When NiPt2Fe3 (space group C2/m) is calculated with EAM (force field), the unit-cell volume is 142.5 Å³ and the number of atoms in the cell is 12.

We ran BLYP on rhombohedral CdMg4S5 (space group R3m) and found that its unit-cell volume (hexagonal axes) is 749.2 Å³, its number of formula units Z is 3 and its volume per atom is 24.97 Å³.

We ran MACE-MPA-0 (machine-learned potential) on orthorhombic Re3Fe3Pd2 (space group Amm2) and found that its cell volume is 220.4 Å³ and its number of formula units Z is 2.

We ran r2SCAN on monoclinic Rb2TeO2F4 (space group C2/m) and found that its volume of the conventional unit cell (Z = 2) is 304.2 Å³.

We ran PET-OMat-S (machine-learned potential) on rhombohedral Ba2AgCu (space group R3m) and found that its volume of the conventional unit cell (hexagonal axes, Z = 3) is 486.7 Å³.

We ran PBE on Cd3SnTe4 (space group Imma) and found that its volume of the conventional unit cell is 947.0 Å³ and its number of formula units Z is 4.

When monoclinic BaLa2F8 (space group C2/m) is calculated with HSE06, the volume of the conventional unit cell is 356.2 Å³ and the number of formula units Z is 2.

We ran r²SCAN+rVV10 on monoclinic CaSn5Br12 (space group C2/m) and found that its unit cell volume is 1207 Å³ and its number of formula units Z is 2.

We ran revTPSS on monoclinic Pd2Se2TeS (space group P2_1) and found that its unit cell volume is 284.1 Å³ and its number of formula units Z is 2.

When monoclinic Ti3Ni2Pt2As4 (space group Pm) is calculated with r2SCAN, the unit cell volume (11 atoms) is 171.9 Å³ and the volume per atom is 15.63 Å³.

When YNpH4 (space group P4/mmm) is calculated with MACE-MPA-0 (machine-learned potential), the unit cell volume (Z = 1) is 72.36 Å³ and the volume per atom is 12.06 Å³.

When rhombohedral Zn2HfSnO6 (space group R3) is calculated with PBE, the unit cell volume (hexagonal axes) is 356.1 Å³, the number of formula units Z is 3 and the volume per atom is 11.87 Å³.

When monoclinic Cd4HgZnSe3Te3 (space group Cm) is calculated with Stillinger-Weber (force field), the unit cell volume is 715.9 Å³ and the number of atoms in the cell is 24.

We ran r2SCAN on orthorhombic Hf2TiNiCu2Al3 (space group Amm2) and found that its conventional cell volume (Z = 2) is 276.5 Å³ and its volume per atom is 15.36 Å³.

When NdPd3H4 (space group Pm-3n) is calculated with r²SCAN+rVV10, the unit cell volume (Z = 2) is 169.9 Å³.

We ran r2SCAN on tetragonal FePd5Ag2 (space group I4/mmm) and found that its cell volume (16 atoms) is 243.5 Å³ and its volume per atom is 15.22 Å³.

We ran HSE06+D3 on tetragonal AgAl2P5 (space group I-42m) and found that its unit cell volume (16 atoms) is 306.1 Å³.

We ran PBEsol on orthorhombic CaIrGaSn (space group Cmc2_1) and found that its cell volume is 322.4 Å³, its number of formula units Z is 4 and its volume per atom is 20.15 Å³.

We ran r²SCAN+D3(BJ)-ATM on rhombohedral BaTiO3 (space group R3m) and found that its volume of the unit cell (hexagonal axes) is 193.5 Å³, its number of formula units Z is 3 and its volume per atom is 12.90 Å³.

We ran MACE-MPA-0 (machine-learned potential) on ZnSn (space group Pm-3m) and found that its unit cell volume is 44.41 Å³ and its number of atoms in the cell is 2.

We ran r²SCAN+rVV10 on orthorhombic NaTaN2 (space group Pna2_1) and found that its cell volume (16 atoms) is 245.0 Å³ and its volume per atom is 15.31 Å³.

When orthorhombic Na3VOS3 (space group Cmc2_1) is calculated with PBE, the cell volume (32 atoms) is 697.0 Å³ and the volume per atom is 21.78 Å³.

When hexagonal ScNi2Al2Si (space group P-62m) is calculated with r2SCAN, the volume of the conventional unit cell (Z = 3) is 254.7 Å³ and the volume per atom is 14.15 Å³.

We ran r²SCAN+rVV10 on monoclinic CsHg2Cl5 (space group P2_1/m) and found that its volume of the conventional unit cell (16 atoms) is 463.8 Å³ and its volume per atom is 28.99 Å³.